DFT results

1. Sr₆In₂O (space group Fm-3m, No. 225): r2SCAN unscreened Drude plasma energy 2.44 eV, energy of the lowest plasmon mode 7.97 eV, localised surface plasmon Q factor (−ε1/ε2) for 633 nm light 0.01, solar-weighted absorptance of an optically thick sample 54 %, visible light transmission (VLT) through a 10 nm film 39 %, mean ε2 over 800–2500 nm (interband only, no Drude term) 11
2. Sc4Hf4Zr (space group C2/m): r2SCAN unscreened Drude plasma energy 2.53 eV, unscreened plasma energy (minimum over polarisation directions) 1.64 eV, energy of the lowest plasmon mode 15.07 eV, solar-weighted absorptance of an optically thick sample 42 %, visible light transmission (VLT) through a 10 nm film 21 %, energy width ΔE of the hyperbolic window 0.00 eV
3. RhAs₂ (rhodium diarsenide) (space group Pnnm, No. 58): r2SCAN unscreened Drude plasma energy 3.43 eV, unscreened plasma energy (minimum over polarisation directions) 2.89 eV, energy of the lowest plasmon mode 0.93 eV, interband transition threshold 1.02 eV, energy width of the transparent range above the plasmon 0.09 eV, solar-weighted absorptance of an optically thick sample 56 %
4. Ca2PdSn8 (space group P4/mmm): r2SCAN unscreened Drude plasma energy 4.46 eV, unscreened plasma energy (minimum over polarisation directions) 4.37 eV, energy of the lowest plasmon mode 13.29 eV, localised surface plasmon Q factor (−ε1/ε2) for 633 nm light 1.1, solar-weighted absorptance of an optically thick sample 22 %, visible light transmission (VLT) through a 10 nm film 18 %